Calculated properties

r2SCAN+rVV10 with HSE06 band edges run on Al(001) in contact with MgO(001) (rock salt structure) finished: electron Schottky barrier = 3.59 eV
r2SCAN+rVV10 with HSE06 band edges run on I4_1md TaAs(101)/P-1 Fe3Al2Si3(001) (remark: this method failed a lab check: a barrier's change between two metals on one substrate) finished: electron Schottky barrier = 0.84 eV, hole Schottky barrier = 0.16 eV
r2SCAN+rVV10 with HSE06 band edges run on Fm-3m TaN(100)/I4_1/amd HfSiO4(110) (remark: this method failed a lab check: a barrier's change between two metals on one substrate) finished: electron Schottky barrier = 1.50 eV, hole Schottky barrier = 5.79 eV
r2SCAN with HSE06 band edges run on Sb deposited on InGaAs2(110) (remark: this method failed a lab check: a barrier's change between two contacts on one III–V crystal; this method failed a lab check: a barrier's change between two nitrides or other such compounds on Si or Ge) finished: electron Schottky barrier = 0.07 eV, hole Schottky barrier = 0.45 eV
r2SCAN+rVV10 with HSE06 band edges run on P6_3/m Ti3Se4(10-10)/Pna2_1 MgSiN2(010) (remark: this method failed a lab check: a barrier's change between two metals on one substrate) finished: electron Schottky barrier = 2.74 eV, hole Schottky barrier = 2.85 eV
r2SCAN+rVV10 with HSE06 band edges run on Ccce AuSn4(010)/P2_13 RuSi(100) (remark: this method failed a lab check: a barrier's change between two metals on one substrate) finished: electron Schottky barrier = 0.417 eV, hole Schottky barrier = 0.279 eV
r2SCAN+rVV10 with HSE06 band edges run on Fm-3m Co2MnSn(110) on Fddd Sc2Te3(001) (remark: this method failed a lab check: a barrier's change between two metals on one substrate) finished: electron Schottky barrier = 0.0927 eV, hole Schottky barrier = 0.236 eV
r2SCAN with HSE06 band edges run on MoB on β-Ga2O3(100) (remark: this method failed its lab check) finished: electron Schottky barrier = 0.23 eV, hole Schottky barrier = 3.96 eV